At the r2SCAN+rVV10 level, beta-CsBiS2 (P21/c) shows a rms displacement at 298 K (S, a) of 0.200 Å, a rms displacement at 298 K (S, b) of 0.151 Å and a rms displacement at 298 K (S, c) of 0.183 Å.